Computed values

r2SCAN+rVV10 gives Sc<sub>4</sub>BiSbTe<sub>2</sub> (space group P2/m) an incompressibility of 68 GPa.
GGA-PBEsol predicts that MgSnO3 (space group C2/m) has a lowest optical-branch frequency at the BZ center (negative for an imaginary mode) of 84.50 cm-1.
r2SCAN + SOC gives p-type transport in InSbSe<sub>4</sub> (space group P2/m) (remark: The undoped crystal's own electrons and holes change the coefficient by 10 μV/K or more up to 10²⁰ per cm³ at 300 K, up to 10²¹ at 600 K and up to 10²¹ at 900 K, and the second set's often at heavier doping and lower temperature too. Those values, of which some even have their sign reversed, hang on the overlap, and on giving electrons and holes the same relaxation time. r2SCAN can close a real gap. HSE06 gives these bands a gap of 0.11 eV) a highest power factor normalised by the relaxation time at 300 K of 6.4 ×10¹⁰ W/(m K² s), a highest power factor normalised by the relaxation time at 600 K of 14 ×10¹⁰ W/(m K² s) and a highest power factor normalised by the relaxation time at 900 K of 16 ×10¹⁰ W/(m K² s).
HSE06 hybrid DFT predicts that CsAgVBr6 (space group C2) has a calculated band gap of 1.14 eV.
r2SCAN+rVV10 predicts that Cs<sub>2</sub>NaSmI<sub>6</sub> (space group Fm-3m) (remark: 4f levels left out) has an energy above the convex hull of 15 meV/atom, a mass per unit volume of 4.39 g/cm³ and a spin-orbit-corrected formation energy per atom of -1.662 eV per atom.
r2SCAN+U gives CuGe2O6Pb (space group P2_1/c) a calculated band gap of 2.19 eV.
r2SCAN meta-GGA predicts that Zr<sub>5</sub>Ni<sub>2</sub>Pt (space group I4/mcm) has a ⟨V<sub>Bader</sub>⟩(Zr) of 16.3 Å3, a ⟨V<sub>Bader</sub>⟩(Ni) of 19.4 Å3 and a ⟨V<sub>Bader</sub>⟩(Pt) of 29.8 Å3.
DFT-LDA gives BeO (space group P4<sub>2</sub>/mnm) (uniaxially strained by -1% along [110]) a lowest optical-branch frequency at the BZ center (negative for an imaginary mode) of 178.4 cm-1.